* hexagonal AlCu [P6_3/mmc]: MACE-MPA-0 (machine-learned potential) unit cell volume 54.08 Å³, number of formula units Z 2
* Ti3TaMn4 [Fmmm]: PET-OMat-S (machine-learned potential) cell volume V 867.2 Å³, number of formula units Z 8